Calculated properties

r2SCAN predicts that the calcium rhodium oxide CaRh2O4 (Pnma, No. 62) has an rms vibrational amplitude of O in the a direction at 298 K of 0.076 Å, a √⟨u_b²⟩ of O at 298 K of 0.062 Å and a r.m.s. amplitude of thermal vibration of O along the c-axis at T = 298 K of 0.067 Å.

r2SCAN+rVV10 predicts that Cs2WS4 (Pnma) has an rms vibrational amplitude of Cs in the a direction at 298 K of 0.161 Å, a √⟨u_b²⟩ of Cs at 298 K of 0.159 Å, a r.m.s. amplitude of thermal vibration of Cs along the c-axis at T = 298 K of 0.165 Å, an rms vibrational amplitude of W in the a direction at 298 K of 0.127 Å, a √⟨u_b²⟩ of W at 298 K of 0.124 Å and a r.m.s. amplitude of thermal vibration of W along the c-axis at T = 298 K of 0.128 Å.

r2SCAN predicts that YCuSeS (P3m1, No. 156) has a r.m.s. amplitude of thermal vibration of Y along the c-axis at T = 298 K of 0.104 Å, a √⟨u_⊥c²⟩ of Y at 298 K of 0.085 Å, a r.m.s. amplitude of thermal vibration of Cu along the c-axis at T = 298 K of 0.108 Å, a √⟨u_⊥c²⟩ of Cu at 298 K of 0.129 Å, a r.m.s. amplitude of thermal vibration of Se along the c-axis at T = 298 K of 0.091 Å and a √⟨u_⊥c²⟩ of Se at 298 K of 0.086 Å.

r2SCAN+U gives the yttrium nickel cobalt oxide Y2NiCoO6 (P21/c, No. 14) an rms vibrational amplitude of Y in the a direction at 298 K of 0.069 Å, a √⟨u_b²⟩ of Y at 298 K of 0.063 Å, a r.m.s. amplitude of thermal vibration of Y along the c-axis at T = 298 K of 0.067 Å, an rms vibrational amplitude of Ni in the a direction at 298 K of 0.062 Å, a √⟨u_b²⟩ of Ni at 298 K of 0.062 Å and a r.m.s. amplitude of thermal vibration of Ni along the c-axis at T = 298 K of 0.059 Å.

r2SCAN gives the scandium platinum phosphide ScPtP (Pnma, No. 62) an rms vibrational amplitude of Sc in the a direction at 298 K of 0.073 Å, a √⟨u_b²⟩ of Sc at 298 K of 0.075 Å, a r.m.s. amplitude of thermal vibration of Sc along the c-axis at T = 298 K of 0.066 Å, an rms vibrational amplitude of Pt in the a direction at 298 K of 0.097 Å, a √⟨u_b²⟩ of Pt at 298 K of 0.084 Å and a r.m.s. amplitude of thermal vibration of Pt along the c-axis at T = 298 K of 0.077 Å.

r2SCAN predicts that the indium gallium oxide In2Ga4O9 (P-3c1, No. 165) has a r.m.s. amplitude of thermal vibration of In along the c-axis at T = 298 K of 0.064 Å, a √⟨u_⊥c²⟩ of In at 298 K of 0.060 Å, a r.m.s. amplitude of thermal vibration of Ga along the c-axis at T = 298 K of 0.067 Å, a √⟨u_⊥c²⟩ of Ga at 298 K of 0.061 Å, a r.m.s. amplitude of thermal vibration of O along the c-axis at T = 298 K of 0.075 Å and a √⟨u_⊥c²⟩ of O at 298 K of 0.067 Å.

r2SCAN gives the calcium rhodium zirconium oxide Ca2RhZrO6 (P21/c, No. 14) an rms vibrational amplitude of Ca in the a direction at 298 K of 0.083 Å, a √⟨u_b²⟩ of Ca at 298 K of 0.079 Å, a r.m.s. amplitude of thermal vibration of Ca along the c-axis at T = 298 K of 0.088 Å, an rms vibrational amplitude of Rh in the a direction at 298 K of 0.050 Å, a √⟨u_b²⟩ of Rh at 298 K of 0.049 Å and a r.m.s. amplitude of thermal vibration of Rh along the c-axis at T = 298 K of 0.050 Å.

r2SCAN+rVV10 gives SnSbSe3 (P21/m) an rms vibrational amplitude of Sn in the a direction at 298 K of 0.117 Å, a r.m.s. amplitude of thermal vibration of Sn along the c-axis at T = 298 K of 0.138 Å, an rms vibrational amplitude of Sb in the a direction at 298 K of 0.114 Å and a r.m.s. amplitude of thermal vibration of Sb along the c-axis at T = 298 K of 0.136 Å.